Computed values

crystal  symmetry  method  result
CoK2O2  P21/c  r2SCAN+U  mean on site force constant (K) 44 N/m; mean on site force constant (Co) 245 N/m; mean on site force constant (O) 148 N/m
ZnC2O4·4H2O  P3121  r2SCAN+rVV10  mean on site force constant (Zn) 171 N/m; mean on site force constant (H) 263 N/m; mean on site force constant (C) 885 N/m; mean on site force constant (O) 500 N/m
VCaP4O12  C2/c  r2SCAN+U  mean on site force constant (Ca) 145 N/m; mean on site force constant (V) 231 N/m; mean on site force constant (P) 1040 N/m; mean on site force constant (O) 394 N/m
ZrPN3  C2/c  r2SCAN  mean on site force constant (Zr) 301 N/m; mean on site force constant (P) 691 N/m; mean on site force constant (N) 360 N/m
Al8C3N4  R-3m  r2SCAN  mean on site force constant (Al) 287 N/m; mean on site force constant (C) 343 N/m; mean on site force constant (N) 286 N/m
Fe2BaSe3  Pm  r2SCAN+rVV10  mean on site force constant (Ba) 38 N/m; mean on site force constant (Fe) 147 N/m; mean on site force constant (Se) 110 N/m
CuFeAsO6  C2/c  r2SCAN+U  mean on site force constant (Cu) 143 N/m; mean on site force constant (Fe) 513 N/m; mean on site force constant (As) 494 N/m; mean on site force constant (O) 245 N/m
CuAsTe  Pnma  r2SCAN  mean on site force constant (Cu) 85 N/m; mean on site force constant (As) 122 N/m; mean on site force constant (Te) 130 N/m
CaGaIrO6  P-31c  r2SCAN  mean on site force constant (Ca) 94 N/m; mean on site force constant (Ga) 226 N/m; mean on site force constant (Ir) 754 N/m; mean on site force constant (O) 206 N/m
A15 PtV3  -  r2SCAN  mean on site force constant (V) 153 N/m; mean on site force constant (Pt) 204 N/m
delta-GeS2  I41/acd  r2SCAN+rVV10  mean on site force constant (Ge) 266 N/m; mean on site force constant (S) 155 N/m
TaSm3O7  C2221  r2SCAN  mean on site force constant (Sm) 216 N/m; mean on site force constant (Ta) 479 N/m; mean on site force constant (O) 190 N/m
Ba3FeSbO7  I4mm  r2SCAN+U  mean on site force constant (Ba) 117 N/m; mean on site force constant (Fe) 216 N/m; mean on site force constant (Sb) 548 N/m; mean on site force constant (O) 155 N/m
Sc2SeO6  P321  r2SCAN  mean on site force constant (Sc) 244 N/m; mean on site force constant (Se) 664 N/m; mean on site force constant (O) 240 N/m
double perovskite UCoSr2O6  -  r2SCAN+U  mean on site force constant (Sr) 103 N/m; mean on site force constant (Co) 146 N/m; mean on site force constant (U) 688 N/m; mean on site force constant (O) 147 N/m
ordered Ba0.2Ca0.8Se  C2/m  r2SCAN+rVV10  mean on site force constant (Ba) 96 N/m; mean on site force constant (Ca) 72 N/m; mean on site force constant (Se) 80 N/m
ZnMnTeO6  P-31c  r2SCAN+U  mean on site force constant (Zn) 85 N/m; mean on site force constant (Mn) 504 N/m; mean on site force constant (Te) 723 N/m; mean on site force constant (O) 249 N/m
MoAlCa2O6  P21/c  r2SCAN+U  mean on site force constant (Ca) 121 N/m; mean on site force constant (Al) 278 N/m; mean on site force constant (Mo) 553 N/m; mean on site force constant (O) 213 N/m
NiBa4O6  R-3c  r2SCAN+U  mean on site force constant (Ba) 111 N/m; mean on site force constant (Ni) 370 N/m; mean on site force constant (O) 116 N/m
In4NiLa  Cmcm  r2SCAN  mean on site force constant (La) 84 N/m; mean on site force constant (Ni) 96 N/m; mean on site force constant (In) 83 N/m
ilmenite-type MnZnO3  -  r2SCAN+U  mean on site force constant (Zn) 143 N/m; mean on site force constant (Mn) 464 N/m; mean on site force constant (O) 232 N/m
Zr2NiS4  Cm  r2SCAN  mean on site force constant (Ni) 116 N/m; mean on site force constant (Zr) 168 N/m; mean on site force constant (S) 152 N/m
KAg2PS4  I-42m  r2SCAN  mean on site force constant (K) 31 N/m; mean on site force constant (Ag) 37 N/m; mean on site force constant (P) 344 N/m; mean on site force constant (S) 140 N/m
Ga2MgTeO6  C2/c  r2SCAN  mean on site force constant (Mg) 153 N/m; mean on site force constant (Ga) 360 N/m; mean on site force constant (Te) 363 N/m; mean on site force constant (O) 230 N/m